Computed values

With a learned potential, we obtain for amorphous Si49Al27Sc15Ti9 oxide a density of 2.626 g/cm³, a number density of 72.639 atoms/nm³ and a mean coordination of the cations of 4.380.

Calculations on tetragonal SrCu₂O₂(100) covered by trigonal titanium ditelluride (0001) with r2SCAN+rVV10 (remark: this method failed a lab check: work of separation) yield a work of separation of 0.659 J/m².

Calculations on LaCo₂Ge (P6₃/mmc) with r²SCAN yield a density of 7.12 g/cm³.

With r²SCAN, we obtain for Mn₄Pd₇Au (P1̄) a net moment of 0.00 μB/atom.